First-principles data

Rh6Sn5B2 in P-62m, #189 | PBEsol+SOC | plasma energy 3.3 eV | root mean square Fermi speed 0.50 ×10⁶ m/s | states of both spins at Fermi level 0.26 per eV per atom | electron phonon coupling lambda 0.18 | transport electron phonon coupling 0.20 | phonon energy below which half of the transport coupling lies 16 meV
TaMn2Al5 in I4/mmm, #139 | r²SCAN | mean energy of a set of vacancies 1.04 eV
ordered Hf1.5Zr0.5BiP in P3m1, #156 | OFR2 | volume 21.0 Å³ per atom
C16H12CoN8 in P-1 | r2SCAN+rVV10 | mean Bader basin volume (Co) 9.1 Å³ | mean Bader basin volume (C) 10.0 Å³ | mean Bader basin volume (N) 16.9 Å³ | mean Bader basin volume (H) 5.6 Å³
Zr6SiGe5 in C2, #5 | GAM | density of states within about 0.4 eV of the Fermi level 0.339 states/eV per atom
SrAl5 in P6/mmm, #191 | r²SCAN | wavelength (dip in reflectance) 620 nm | reflectance (dip in reflectance) 66 %
Ba2PI(11-20) surface in R-3m, #166, 11.7-Å-thick slab | GGA-PBEsol | surface ionization energy 3.09 eV
Cd (0001)/1L TiS3 contact | r2SCAN+rVV10 | unrelaxed work of separation 0.591 J/m² | spacing 3.092 Å | work function of the contact 3.892 eV | change of vacuum level on adding the sheet 1.031 eV
TaCN3 in R-3, #148 | r2SCAN+rVV10 | density 7.53 g/cm³ | energy above competing phases 181 meV/atom | cohesive energy 6.62 eV/atom
cubic CsSnCl3 in Pm-3m | LDA | shear modulus (Hill average) 11.68 GPa | Young's modulus (Hill average) 31.11 GPa | elastic constant C11 72.86 GPa | elastic constant C12 9.82 GPa | elastic constant C44 5.11 GPa | Poisson's ratio (Hill average) 0.332
Sm3WO6(BO3) in P6_3, #173, temp. 600 K | r²SCAN | frequency below which heat is carried (50%) 48 cm-1 | frequency below which heat is carried (90%) 163 cm-1
SrMg2PtGe in I4mm, #107 | r²SCAN | plasma frequency 4.51 eV | rms Fermi velocity 6.69 ×10⁵ m/s | resistivity times mean free path 18.4 ×10⁻¹⁶ Ω m² | lowest plasma frequency 3.32 eV | highest plasma frequency 6.24 eV | resistivity times mean free path along best axis 10.9 ×10⁻¹⁶ Ω m²
Bi3InO6 in R-3, #148, H_i | HSE06 | transition level above valence band (+1/-1) 2.65 eV | transition level below conduction band (+1/-1) 0.74 eV
NiIn2Te4 in P-3m1, #164 | r²SCAN | volume 32.6 Å³ per atom
MgP2 in P4_32_12, #96, S_P, Wyckoff position 8b at (0.02, 0.02, 0.63), most favourable chemical potential limit for the defect | r2SCAN with HSE06 band edges | formation energy with Fermi level in mid gap 2.03 eV
amorphous Si41.5N53.5H5 (mass density 2.8 g cm⁻³) | r2SCAN+rVV10 (remark: a learned potential made the glass) | electronic dielectric constant 4.32 | static dielectric constant 8.90
P42/mnm TaO2(100) on P63/m Sr3GaN3(0001) | r2SCAN+rVV10 (remark: this method failed a lab check: work of separation) | work of separation 1.70 J/m²
Heusler Ru2HfSn in Fm-3m | r2SCAN+rVV10 | energy of formation -0.71 eV per atom
CuInTe2 in I-42d, neutral Te vacancy, Te-rich | r2SCAN+rVV10 | unrelaxed formation energy 3.50 eV | change of net moment 0.0 μB
indium sulfide(110) surface in I4_1md, #109 | r2SCAN+rVV10 | surface energy 0.45 J/m²
ScCo2 in P63/mmc | r²SCAN | log moment slope with log volume 1.06 | hydrostatic bulk modulus 136 GPa
La3FeAlS7 in P63 | HSE06 | electronic permittivity 6.14 | refractive index 2.48 | birefringence 0.003 | reflectance below the gap 0.181 | electronic polarisability 41.3 Å³ per formula unit
Ni9CuAl2 in P4/mmm, #123 | r²SCAN | permittivity at 633 nm (ε1) -9.7 | permittivity at 633 nm (ε2) 21
sodium monouranate in P2/m, #10 | r2SCAN+rVV10 | density 5.54 g/cm³ | energy above competing phases 33 meV/atom | cohesive energy 5.61 eV/atom [measured: Na2UO4 (orthorhombic, Fmmm): density = 5.51 g/cm³]
Ni8SiP2 in P-3, #147 | r²SCAN | energy of formation -0.46 eV per atom
Cu2MgSiTe4 in I-42m, #121 | r2SCAN and r2SCAN+rVV10 (remark: signs depend on the cell's orientation) | electrons' part of the Pockels coefficient (r63) 5.54 pm/V | electrons' part of the Pockels coefficient (r41) 4.94 pm/V
CoPtAl2 in Pmc21, on the lattice of CoCuAl2 | r²SCAN | density of states within about 0.2 eV of the Fermi level 0.231 states/eV per atom | spin polarisation near the Fermi level 22.62 % | largest spin moment on one atom 1.285 μB
CuAl3P2Se2 in P-4m2 | r²SCAN | shear modulus 39.3 GPa | Young's modulus 102 GPa | Poisson ratio 0.29 | density 3.59 g/cm³ | hydrostatic bulk modulus 81.0 GPa | universal anisotropy index 0.56
MgPt2In in I4/mmm | LDA | volume 15.9 Å³ per atom
Mg4SrEr in I-4m2, #119 | GGA-PBEsol | volume 28.2 Å³ per atom
amorphous SiO2/largely crystalline HfO2 with a mixed oxide layer of 75% Zr and 25% Ga | r²SCAN (remark: a learned potential made the glass) | threshold shift -0.152 V | added thickness 2.529 Å | energy per cation from its crystalline oxide 0.383 eV
HfPt2Si2 in I4/mmm, #139 | LDA | lowest optical phonon at the zone centre (negative if imaginary) -59.04 cm⁻¹